Calculated properties

## cubic Ta-Mo compound TaMo7 (space group Im-3m, no. 229), spin-orbit: if heavy
the bands' velocities (r2SCAN, with PBEsol's spin-orbit correction) results
plasma frequency (r2SCAN, with any SOC correction): 7.70 eV